According to DFT-r2SCAN, Y3Ni6Ga2 in Im-3m has a single-crystal elastic constant C11 of 168 GPa, a single-crystal elastic constant C12 of 83.4 GPa and a single-crystal elastic constant C44 of 70.1 GPa.

According to DFT-r2SCAN, Ca3Be2(HPO4)2(PO4)2·4H2O in P-1 has a single-crystal elastic constant C45 of 5.7 GPa, a single-crystal elastic constant C46 of 2.6 GPa and a single-crystal elastic constant C56 of 1.5 GPa.

At the DFT-r2SCAN level, PdNb4Ta3 in No. 47 shows a single-crystal elastic constant C11 of 268 GPa, a single-crystal elastic constant C12 of 151 GPa, a single-crystal elastic constant C13 of 163 GPa, a single-crystal elastic constant C22 of 257 GPa, a single-crystal elastic constant C23 of 152 GPa and a single-crystal elastic constant C33 of 281 GPa.

According to DFT-r2SCAN, Ir4Rh5 in No. 139 has a single-crystal elastic constant C11 of 602 GPa, a single-crystal elastic constant C12 of 146 GPa, a single-crystal elastic constant C13 of 221 GPa, a single-crystal elastic constant C33 of 533 GPa, a single-crystal elastic constant C44 of 230 GPa and a single-crystal elastic constant C66 of 155 GPa.

According to DFT-r2SCAN, Mn2Ga2Ge in C2/m has a single-crystal elastic constant C11 of 123 GPa, a single-crystal elastic constant C12 of 55.0 GPa, a single-crystal elastic constant C13 of 11.5 GPa, a single-crystal elastic constant C22 of 141 GPa, a single-crystal elastic constant C23 of 17.9 GPa and a single-crystal elastic constant C33 of 208 GPa.

At the r²SCAN+rVV10 level, Cu2GaSnTe4 in I-42m shows a single-crystal elastic constant C11 of 65.9 GPa, a single-crystal elastic constant C12 of 42.5 GPa, a single-crystal elastic constant C13 of 43.6 GPa, a single-crystal elastic constant C33 of 62.7 GPa, a single-crystal elastic constant C44 of 16.2 GPa and a single-crystal elastic constant C66 of 7.3 GPa.

According to r²SCAN+U, manganostibite (Mn7SbO12As) has a single-crystal elastic constant C44 of 54.3 GPa, a single-crystal elastic constant C55 of 52.3 GPa and a single-crystal elastic constant C66 of 34.6 GPa.

At the DFT-r2SCAN level, Al8Au3Y3 in No. 12 shows a single-crystal elastic constant C11 of 195 GPa, a single-crystal elastic constant C12 of 64.8 GPa, a single-crystal elastic constant C13 of 42.8 GPa, a single-crystal elastic constant C22 of 171 GPa, a single-crystal elastic constant C23 of 80.7 GPa and a single-crystal elastic constant C33 of 152 GPa.